{"formula": "CoFe₅", "sg": "P4/mmm, No. 123", "xc": "r²SCAN", "unit cell volume (6 atoms) [Å³]": 69.42}
{"formula": "H2InI5", "sg": "P1", "xc": "r2SCAN+D3(BJ)+SOC", "unit cell volume [Å³]": 290.5, "number of atoms in the cell": 8, "volume per atom [Å³]": 36.31}
{"formula": "Ge₁₆Hf₁₅Pb", "sg": "Cm, No. 8", "xc": "r²SCAN", "unit cell volume (Z = 2) [Å³]": 1192, "volume per atom [Å³]": 18.63}
{"formula": "C₂TiW", "sg": "P6₃/mmc, No. 194", "xc": "r²SCAN", "unit cell volume (8 atoms) [Å³]": 80.80}